1. bismuth rhodium sulfide BiRhS (P2_13): r2SCAN+SOC (remark: The undoped crystal's own electrons and holes change the coefficient by 10 μV/K or more up to 10¹⁹ per cm³ at 600 K and up to 10²⁰ at 900 K, and the second set's often at heavier doping and lower temperature too. Those values hang on the gap, and on giving electrons and holes the same relaxation time. r2SCAN usually makes a gap too narrow. HSE06 gives these bands a gap of 0.74 eV) undoped thermopower S at 300 K with relaxation time inversely proportional to the DOS 667 μV/K, undoped thermopower S at 600 K with relaxation time inversely proportional to the DOS 354 μV/K, undoped thermopower S at 900 K with relaxation time inversely proportional to the DOS 228 μV/K
2. AgInGeSe4 (I-4): r2SCAN+SOC undoped thermopower S at 900 K with relaxation time inversely proportional to the DOS -753 μV/K
3. TmP5 (P21/m): r2SCAN+SOC (remark: The undoped crystal's own electrons and holes change the coefficient by 10 μV/K or more up to 10¹⁹ per cm³ at 600 K and up to 10²⁰ at 900 K, and the second set's often at heavier doping and lower temperature too. Those values, of which some even have their sign reversed, hang on the gap, and on giving electrons and holes the same relaxation time. r2SCAN usually makes a gap too narrow. In the DFT code and without spin-orbit coupling, HSE06 gives these bands a gap of 0.69 eV) undoped thermopower S at 300 K with relaxation time inversely proportional to the DOS -168 μV/K, undoped thermopower S at 600 K with relaxation time inversely proportional to the DOS -189 μV/K, undoped thermopower S at 900 K with relaxation time inversely proportional to the DOS -190 μV/K
4. yttrium tungsten nitride YWN3 (Ama2): r2SCAN+SOC undoped thermopower S at 900 K with relaxation time inversely proportional to the DOS -857 μV/K
5. CoPSe (P21/c): r2SCAN+SOC (remark: The undoped crystal's own electrons and holes change the coefficient by 10 μV/K or more up to 10¹⁹ per cm³ at 600 K and up to 10²⁰ at 900 K, and the second set's often at heavier doping and lower temperature too. Those values hang on the gap, and on giving electrons and holes the same relaxation time. r2SCAN usually makes a gap too narrow. HSE06 gives these bands a gap of 0.92 eV) undoped thermopower S at 300 K with relaxation time inversely proportional to the DOS 475 μV/K, undoped thermopower S at 600 K with relaxation time inversely proportional to the DOS 268 μV/K, undoped thermopower S at 900 K with relaxation time inversely proportional to the DOS 197 μV/K
6. monoclinic sodium antimony disulfide (C2/c): HSE06+SOC undoped thermopower S at 900 K with relaxation time inversely proportional to the DOS 624 μV/K
7. AgAlSnS4 (Imma): r2SCAN+SOC (remark: The undoped crystal's own electrons and holes change the coefficient by 10 μV/K or more up to 10¹⁹ per cm³ at 900 K, and the second set's often at heavier doping and lower temperature too. Those values hang on the gap, and on giving electrons and holes the same relaxation time. r2SCAN usually makes a gap too narrow. HSE06 gives these bands a gap of 1.41 eV) undoped thermopower S at 600 K with relaxation time inversely proportional to the DOS -680 μV/K, undoped thermopower S at 900 K with relaxation time inversely proportional to the DOS -434 μV/K
8. CuGe2P3 (Cc): HSE06+SOC undoped thermopower S at 300 K with relaxation time inversely proportional to the DOS -336 μV/K, undoped thermopower S at 600 K with relaxation time inversely proportional to the DOS -275 μV/K, undoped thermopower S at 900 K with relaxation time inversely proportional to the DOS -206 μV/K
9. cuprous oxide (Cu2O) (P2_1/m): r2SCAN+SOC (remark: The undoped crystal's own electrons and holes change the coefficient by 10 μV/K or more up to 10²⁰ per cm³ at 300 K, up to 10²⁰ at 600 K and up to 10²¹ at 900 K, and the second set's often at heavier doping and lower temperature too. Those values, of which some even have their sign reversed, hang on the overlap, and on giving electrons and holes the same relaxation time. r2SCAN can close a real gap. HSE06 gives these bands a gap of 0.35 eV) undoped thermopower S at 300 K with relaxation time inversely proportional to the DOS -77 μV/K, undoped thermopower S at 600 K with relaxation time inversely proportional to the DOS -83 μV/K, undoped thermopower S at 900 K with relaxation time inversely proportional to the DOS -68 μV/K
10. Hg3Se2S (Cc): r2SCAN+SOC (remark: The undoped crystal's own electrons and holes change the coefficient by 10 μV/K or more up to 10¹⁹ per cm³ at 300 K, up to 10²⁰ at 600 K and up to 10²⁰ at 900 K, and the second set's often at heavier doping and lower temperature too. Those values, of which some even have their sign reversed, hang on the gap, and on giving electrons and holes the same relaxation time. r2SCAN can close a real gap. HSE06 gives these bands no gap) undoped thermopower S at 300 K with relaxation time inversely proportional to the DOS -83 μV/K, undoped thermopower S at 600 K with relaxation time inversely proportional to the DOS -68 μV/K, undoped thermopower S at 900 K with relaxation time inversely proportional to the DOS -59 μV/K
11. strontium bismuth copper selenide SrBiCuSe3 (P2_1/m): HSE06+SOC undoped thermopower S at 600 K with relaxation time inversely proportional to the DOS -685 μV/K, undoped thermopower S at 900 K with relaxation time inversely proportional to the DOS -438 μV/K
12. silver zinc oxide Ag2ZnO4 (I4_1/a): r2SCAN+SOC (remark: The undoped crystal's own electrons and holes change the coefficient by 10 μV/K or more up to 10¹⁹ per cm³ at 900 K, and the second set's often at heavier doping and lower temperature too. Those values, of which some even have their sign reversed, hang on the gap, and on giving electrons and holes the same relaxation time. r2SCAN usually makes a gap too narrow. HSE06 gives these bands a gap of 2.18 eV) undoped thermopower S at 600 K with relaxation time inversely proportional to the DOS -229 μV/K, undoped thermopower S at 900 K with relaxation time inversely proportional to the DOS -189 μV/K
13. AgGe2As3 (Cc): HSE06+SOC undoped thermopower S at 300 K with relaxation time inversely proportional to the DOS -23 μV/K, undoped thermopower S at 600 K with relaxation time inversely proportional to the DOS -28 μV/K, undoped thermopower S at 900 K with relaxation time inversely proportional to the DOS -33 μV/K
14. Ag2MgGeSe4 (I-4): r2SCAN+SOC (remark: The undoped crystal's own electrons and holes change the coefficient by 10 μV/K or more up to 10¹⁸ per cm³ at 900 K, and the second set's often at heavier doping and lower temperature too. Those values hang on the gap, and on giving electrons and holes the same relaxation time. r2SCAN usually makes a gap too narrow. HSE06 gives these bands a gap of 1.54 eV) undoped thermopower S at 600 K with relaxation time inversely proportional to the DOS -804 μV/K, undoped thermopower S at 900 K with relaxation time inversely proportional to the DOS -516 μV/K
15. lead telluride PbTe2 (Pa-3): r2SCAN+SOC (remark: The undoped crystal's own electrons and holes change the coefficient by 10 μV/K or more up to 10¹⁹ per cm³ at 300 K, up to 10¹⁹ at 600 K and up to 10²⁰ at 900 K, and the second set's often at heavier doping and lower temperature too. Those values hang on the gap, and on giving electrons and holes the same relaxation time. r2SCAN can close a real gap. HSE06 gives these bands no gap) undoped thermopower S at 300 K with relaxation time inversely proportional to the DOS 35 μV/K, undoped thermopower S at 600 K with relaxation time inversely proportional to the DOS 71 μV/K, undoped thermopower S at 900 K with relaxation time inversely proportional to the DOS 70 μV/K
16. strontium copper arsenide SrCuAs (P6_3/mmc): HSE06+SOC undoped thermopower S at 300 K with relaxation time inversely proportional to the DOS 770 μV/K, undoped thermopower S at 600 K with relaxation time inversely proportional to the DOS 384 μV/K, undoped thermopower S at 900 K with relaxation time inversely proportional to the DOS 267 μV/K